{"formula": "C12H4I4O2S4", "sg": "P-1", "xc": "DFT (LDA)", "unit cell volume (Z = 1) [Å³]": 383.7, "volume per atom [Å³]": 14.76}
{"formula": "GdF3", "sg": "P63/mmc", "xc": "DFT-r2SCAN", "unit-cell volume (8 atoms) [Å³]": 96.66}
{"formula": "HgMg2ZnTe4", "sg": "Pmm2", "xc": "DFT (LDA)", "conventional cell volume (8 atoms) [Å³]": 255.4}
{"formula": "orthorhombic FeCaO3", "xc": "PBE+U", "unit cell volume (Z = 4) [Å³]": 221.0}
{"formula": "AgAu", "sg": "R-3m", "xc": "DFT-r2SCAN", "cell volume (hexagonal axes, 6 atoms) [Å³]": 104.3}
{"formula": "TiGe2O6", "sg": "C222", "xc": "SevenNet-0 (machine-learned potential)", "volume of the conventional unit cell [Å³]": 325.5, "number of formula units Z": 2}
{"formula": "1T-CrSe2", "xc": "r²SCAN+rVV10", "unit cell volume [Å³]": 60.78, "number of atoms in the cell": 3, "volume per atom [Å³]": 20.26}
{"formula": "PbV2P4O14", "sg": "P-1", "xc": "r²SCAN+U", "volume of the unit cell [Å³]": 261.4, "number of atoms in the cell": 21, "volume per atom [Å³]": 12.45}
{"formula": "Y2NdO3Br3", "sg": "P-3m1", "xc": "r²SCAN+rVV10", "volume of the unit cell (18 atoms) [Å³]": 387.5}
{"formula": "Si2CGe", "sg": "C2/m", "xc": "DFT-PBEsol", "cell volume V (16 atoms) [Å³]": 252.8, "volume per atom [Å³]": 15.80}
{"formula": "Ga3MgSr", "sg": "I-4m2", "xc": "revTPSS", "volume of the unit cell (10 atoms) [Å³]": 216.4}
{"formula": "TlAl2P3", "sg": "I-4m2", "xc": "PET-OMat-S (machine-learned potential)", "volume of the conventional unit cell [Å³]": 276.2, "number of atoms in the cell": 12}